Simulation summary

| Crystal | Symmetry | Case | Theory | Result |
|---|---|---|---|---|
| monoclinic calcium dihydrogen pyrophosphate (CaH2P2O7) | C2/c | Mg_Ca center | r²SCAN with HSE06 band edges | number of unpaired electrons in the +1 charge state 1; number of unpaired electrons in the 0 charge state 0.00 |
| orthorhombic germanium(IV) selenide (GeSe2) | Fdd2 | vanadium at the Ge position, Wyck. 16b, frac. coords. 0.12 0.14 -0.02 | r²SCAN+rVV10 with HSE06 band edges | number of unpaired electrons in the +1 charge state 0.00; number of unpaired electrons in the 0 charge state 1; number of unpaired electrons in the -1 charge state 2 |